Calculated properties

## GdCrOS2 (C2/m)
r2SCAN meta-GGA results
b-axis hole effective mass: 0.28 m_e
effective hole mass mh along the reciprocal axis a*: 0.35 m_e
hole effective mass along the c axis: 6.5 m_e